Simulation summary

Formula & Symmetry & Functional & Result \\
\hline
ZnAgSb & #186 & DFT-PBEsol & cell volume 127.1 Å³; number of formula units Z 2 \\
SrMgZnSb2O8 & P3 & DFT-HSE06 & unit cell volume 225.6 Å³; number of formula units Z 1 \\
Fe₂Ni & #65 & MACE-MPA-0 (machine-learned potential) & volume of the conventional unit cell (Z = 4) 138.8 Å³; volume per atom 11.57 Å³ \\
5H-BaVO₃ & - & DFT-r2SCAN & unit cell volume (25 atoms) 320.2 Å³; volume per atom 12.81 Å³ \\